DFT results

AlTiZrSc [#129] was studied in r2SCAN meta-GGA, where its interband ε2 (3 eV) equals 13 and its interband ε2 (5 eV) equals 6.2.
Hg₂KF₆ [#12] was studied in r2SCAN+rVV10, where its interband ε2 (0.5 eV) equals 0.00, its interband ε2 (0.75 eV) equals 0.00, its interband ε2 (1 eV) equals 0.00, its interband ε2 (1.25 eV) equals 0.00, its interband ε2 (1.5 eV) equals 0.09 and its interband ε2 (2 eV) equals 0.31.
GaPdYLa [#38] was studied in r2SCAN meta-GGA, where its interband ε2 (0.5 eV) equals 55, its interband ε2 (0.75 eV) equals 48, its interband ε2 (1 eV) equals 43, its interband ε2 (1.25 eV) equals 28, its interband ε2 (1.5 eV) equals 20 and its interband ε2 (2 eV) equals 15.
Within r2SCAN meta-GGA, Nb₅Zr [#65] is found to have an interband ε2 (0.5 eV) of 121, an interband ε2 (0.75 eV) of 60, an interband ε2 (1 eV) of 31, an interband ε2 (1.25 eV) of 22, an interband ε2 (1.5 eV) of 18 and an interband ε2 (2 eV) of 14.